In5ZnCa2 (I4/mmm, no. 139) by r2SCAN => interband ε2 at 3 eV 4.2, interband ε2 at 5 eV 4.8
In3AlGe2S2 (C2, no. 5) by r2SCAN => calculated lowest direct band-gap energy E_dir 0.805 eV
LaMg3(111)/Lu2SiO5(11-1) by r2SCAN+rVV10 (remark: this method failed a lab check: work of separation) => separation work 1.40 J m⁻²
ordered Mg0.75Hg0.25O (Cmmm, no. 65), at T = 300 K by r2SCAN => grain-interior phonon thermal conductivity parallel to a at 100 nm grain size 2.6 W/(m K), intragranular κ_lat along the b axis (grain size 100 nm) 2.5 W/(m K), lattice thermal conductivity κL of an individual 100 nm crystallite along the c axis 4.2 W/(m K)
ThSe2 (Pnma) by HSE06 + spin-orbit coupling => σa/τ (undoped, 600 K) 0.00014 ×10¹⁸ per Ω m s, σa/τ (undoped, 900 K) 0.0085 ×10¹⁸ per Ω m s, σbb/τ at zero doping and T = 600 K 0.00014 ×10¹⁸ per Ω m s, σbb/τ at zero doping and T = 900 K 0.0078 ×10¹⁸ per Ω m s, c-axis electrical conductivity per relaxation time σ/τ of the undoped material at 600 K 0.00018 ×10¹⁸ per Ω m s, c-axis electrical conductivity per relaxation time σ/τ of the undoped material at 900 K 0.0096 ×10¹⁸ per Ω m s
NiAgPd2Al2 (P3m1) by HSE06 => calculated energy band gap 0.0 eV
Fe5Co (Amm2, no. 38), +0.8% strain applied along the [100] axis by HSE06 => calculated energy band gap 0.0 eV
RuPrGe (P4/nmm, no. 129) by r2SCAN => density of states at the Fermi energy 0.74 per eV per atom
Mg2Ti3O8 (P63mc) by r2SCAN => bulk modulus 153 GPa
CaH2P4O12 (P21/c, no. 14), at T = 300 K by r2SCAN => cubic-to-harmonic force ratio in percent at classical thermal displacements 14
Al7BN8 (Cm, no. 8), Ta at the Al position, 4b lattice site, (x, y, z) = (0.34, 0.24, 0.17), growth limit where this defect forms most easily by r2SCAN with HSE06 band edges => energy of formation for net charge -4 with the electron chemical potential at the VBM 23.24 eV
Tl2RuCl2F4 (P-1) by r2SCAN => electron effective mass 20.00 m_e
Cr4AlPdS8 (I-4m2, no. 119) by r2SCAN => shear modulus 41.5 GPa, Young's modulus (Y) 109 GPa, Poisson's ratio σ 0.31, ρ_calc 3.99 g cm⁻³, bulk modulus 95.7 GPa, universal anisotropy index (5G_V/GR + KV/KR − 6) 0.07
CuNiMnS4 (Imma) by r2SCAN => average QTAIM atomic volume of Cu 13.3 Å^3, average QTAIM atomic volume of Ni 9.5 Å^3, average QTAIM atomic volume of Mn 9.0 Å^3, average QTAIM atomic volume of S 20.3 Å^3
VK2OF5 (Cm, no. 8) by HSE06 => calculated energy band gap 5.0 eV
SnPdSr2O6 (P21/c, no. 14) by r2SCAN => elastic tensor component C11 247 GPa, elastic tensor component C12 123 GPa, elastic tensor component C13 123 GPa, elastic tensor component C22 242 GPa, elastic tensor component C23 91.8 GPa, elastic tensor component C33 271 GPa
C3H8NO6PZn (P21/c) by r2SCAN+rVV10 => energy spacing of the two uppermost valence bands 0.00 eV
PbLi8O6 (R-3, no. 148), O vacancy by r2SCAN with HSE06 band edges (remark: further charges may be stable) => photoluminescence linewidth at 300 K for recombination of a conduction-band electron with the defect in charge state +2 0.70 eV
Ir2Hf7N6 (R-3m, no. 166) by r2SCAN => net magnetization 0.0 μB per atom
Zr3HfC2Se2 (P3m1, no. 156) by r2SCAN => density of states at the Fermi energy 0.17 per eV per atom
MgAl2O4 spinel (Fd-3m), N on O's site by r2SCAN with HSE06 band edges => photoluminescence linewidth at 300 K for recombination of a conduction-band electron with the defect in charge state 0 0.80 eV
Ca6Te5Se (C2/m, no. 12) by r2SCAN+rVV10 => bulk modulus divided by modulus of rigidity 1.51, longitudinal sound velocity 4.36 km/s, transverse sound velocity 2.59 km/s, average sound velocity 2.87 km/s, θ_Debye 272 K, minimum lattice thermal conductivity 0.54 W/(m K)
Ti4CoNiAl5 (Pm) by HISS => electronic DOS in a window of about ±0.4 eV centered on the Fermi energy 0.337 states/eV per atom
SmNaSe2 (R-3m, no. 166), Mg at the Sm position by r2SCAN+rVV10 with HSE06 band edges => zero-phonon line for electron capture in charge state 0 2.15 eV, lattice reorganization energy λ (e⁻ capture, initial q = 0) 0.54 eV, average phonon energy ⟨ħω⟩ for electron trapping at a defect of charge 0 19 meV, lower bound on the Huang–Rhys factor S for electron capture in charge state 0 28.8, classical nonradiative multiphonon (NMP) barrier for electron capture in charge state 0 1.19 eV, vertical emission energy for radiative electron capture by the 0 state 1.61 eV